Calculated properties

* CsBi2CuS4 in Cmc21: r2SCAN meta-GGA electronic permittivity 10.75
* rubidium copper selenide RbCu3Se2 in P-3m1, trigonal, element: Cu: PET-OMAD, harmonic (on a structure that the potential relaxed and DFT didn't) lowest optical phonon at Γ (negative if imaginary) by a learned potential 49 cm⁻¹, highest phonon at Γ without the LO shift by a learned potential 340 cm⁻¹, lowest phonon among the waves that double the cell (negative if imaginary) by a learned potential 24 cm⁻¹, most imaginary phonon (negative, or 0 if there is none) by a learned potential 0 cm⁻¹, top of the phonon spectrum by a learned potential 342 cm⁻¹, mean phonon frequency by a learned potential 127 cm⁻¹
* indium aluminum antimonide InAlSb2 in Pmn21, orthorhombic, +1.5% biaxial strain in the (100) plane, other dimensions held: GGA-PBE theoretical band gap 0.00 eV
* Ti2WRe intermetallic in Fm-3m, cubic: PET-OMAD rise of pressure for each kelvin at fixed volume and 300 K by a learned potential 4.33 MPa/K
* NbBr3 in Pmmn: r2SCAN+D4 density 4.63 g/cm³, energy above competing phases 51 meV/atom
* chromium disilicide in C2/c, monoclinic: GGA-PBE formation energy -0.36 eV/atom [measured: CrSi2 (hexagonal, P6222): formation enthalpy -100.5 kJ/mol (298 K)]
* Zn2SeTe in P-4m2, tetragonal: PET-MAD-S 1.6 (machine-learned potential) mean lattice thermal conductivity at 300 K 15.62 W/(m K), lattice thermal conductivity across the c axis at 300 K 15.86 W/(m K), lattice thermal conductivity along the c axis at 300 K 15.15 W/(m K), mean lattice thermal conductivity at 300 K with a single isotope of each element 16.33 W/(m K)
* potassium scandium indium sulfide KSc2InS4 in P2/m, monoclinic: r2SCAN+rVV10 magnetic moment 0.00 μB/atom